Simulation summary

We ran r2SCAN on Zr2YSi2 [P4/mbm] and found that its mean interband ε2 from 800 to 2500 nm is 30. We ran r2SCAN on LaAgSi [P63mc] and found that its mean interband ε2 from 800 to 2500 nm is 22.